Crystal	Symmetry	Theory	Result
TaNbC2	P-6	SevenNet-0 (machine-learned potential)	conventional cell volume (12 atoms) 147.0 Å³; volume per atom 12.25 Å³
BiBr	P63/mmc	r²SCAN+rVV10	cell volume V (Z = 4) 422.6 Å³; volume per atom 52.83 Å³
TiP2O6F2	P-3	rVV10	conventional cell volume (Z = 1) 144.9 Å³; volume per atom 13.17 Å³
ZnSb2 (zinc antimonide)	No. 96	HSE	conventional cell volume 756.2 Å³; number of formula units Z 8
Mg3CdTeS3	No. 160	rSCAN	unit-cell volume (hexagonal axes, 24 atoms) 615.5 Å³
V6ON5	No. 139	GGA-PBEsol	unit cell volume (24 atoms) 236.6 Å³
delafossite PdCoO2	No. 166	GGA-PBEsol	volume of the unit cell (hexagonal axes, Z = 3) 120.9 Å³
B4N2PAs	P3m1	r²SCAN	volume of the unit cell 73.80 Å³; number of atoms in the cell 8; volume per atom 9.225 Å³